First-principles data

formula & symmetry & theory & result \\
\hline
CaI2 & P-62m & AM05 & volume 34.0 Å³ per atom \\
I4/mmm In(110) on P63/mmc Tm(10-11), fit 3 & - & r²SCAN+rVV10 & work of separation 2.51 J/m²; shortest distance across 3.20 Å; contact potential 0.789 eV \\